DFT results

Within HSE06, the strontium chromate (011) surface (P2₁/c) (outermost layer O, subsurface O and Sr, from the bulk band edges) is found to have a VBM depth below vacuum of 8.3 eV.
Within r2SCAN, Ca₃Rh₂Au (P4/mmm) is found to have a bare intraband plasma frequency ħω_p of 4.62 eV, a minimum principal-axis bare plasma energy ħω_p,min of 4.05 eV, a lowest plasmon excitation energy of 10.27 eV, a localized surface plasmon resonance quality factor −ε_1/ε_2 at 633 nm of 0.71, an opaque-surface solar absorptance α_sol of 34 % and a visible light transmittance of a 10 nm film of 37 %.
A 2D sheet of copper(III) fluoride (C2/m) (2-layer) was studied in rVV10, where its energy of cleavage equals 0.2 J/m².
CuSb₃(PO₄)₆ (R3) was studied in r2SCAN, where its calculated smallest direct gap equals 1.73 eV and its calculated E_gap with SO coupling equals 1.61 eV.